Calculated properties

rhombohedral BiMg2S (space group R-3m); r²SCAN; energy above the convex hull: 108 meV per atom; cohesive energy per atom: 3.03 eV/atom; total DOS at the Fermi energy: 0.22 per eV per atom; bare electronic specific heat coefficient γ: 2.04 mJ/(mol K²); theoretical density: 5.42 g/cc; ΔHf (incl. SOC): -0.856 eV/atom
rhombohedral AlZnPtSr (space group R3m); r²SCAN; energy above the convex hull: 7 meV per atom; cohesive energy per atom: 3.90 eV/atom; total DOS at the Fermi energy: 0.36 per eV per atom; bare electronic specific heat coefficient γ: 3.40 mJ/(mol K²); theoretical density: 6.83 g/cc; ΔHf (incl. SOC): -0.755 eV/atom